DFT results

Crystal & Symmetry & Method & Result \\
\hline
lithium bisulfide & No. 40 & PBEsol & unit cell volume 182.2 Å³; number of formula units Z 4; volume per atom 15.18 Å³ \\
Li4Cr3V3W2O16 & No. 1 & r2SCAN+U & unit cell volume 285.0 Å³; number of atoms in the cell 28; volume per atom 10.18 Å³ \\
Sc2Ni2Ga & Immm & r²SCAN & conventional cell volume 157.5 Å³; number of formula units Z 2; volume per atom 15.75 Å³ \\
Tl2Sr2O5 & No. 36 & r²SCAN & volume of the conventional unit cell (36 atoms) 565.2 Å³ \\
Au3In20NbSe32 & No. 8 & r2SCAN+rVV10 & unit cell volume 3181 Å³; number of formula units Z 2 \\
magnesium titanium trioxide & No. 99 & vdW-DF2 & unit cell volume (5 atoms) 67.31 Å³ \\
Sr2RhZn & No. 160 & PBEsol & volume of the conventional unit cell (hexagonal axes, 12 atoms) 375.4 Å³ \\
CuGaAl & P4/nmm & LDA & cell volume V 91.59 Å³; number of atoms in the cell 6 \\
InAlN2 & No. 8 & PBEsol & unit-cell volume 204.8 Å³; number of formula units Z 4 \\
Pt2Cd & No. 164 & LDA & unit cell volume 47.25 Å³; number of atoms in the cell 3 \\
Co2PtRh12 & I4/m & PBEsol & unit cell volume 397.9 Å³; number of atoms in the cell 30; volume per atom 13.26 Å³ \\
Sc2Pt4Si3 & No. 64 & r²SCAN & volume of the conventional unit cell (36 atoms) 566.6 Å³ \\
ScAgAl & Amm2 & PET-OMat-S (machine-learned potential) & cell volume V 114.3 Å³; number of atoms in the cell 6; volume per atom 19.05 Å³ \\
Tl-2212 (TBCCO-2212) & - & SCAN & unit cell volume (30 atoms) 441.9 Å³ \\
BiBr3 & C2/m & r2SCAN+D3(BJ) & unit cell volume 571.0 Å³; number of formula units Z 4; volume per atom 35.69 Å³ \\
titanium(II) chloride & No. 160 & r2SCAN+D3(BJ) & cell volume (hexagonal axes) 170.7 Å³; number of atoms in the cell 9 \\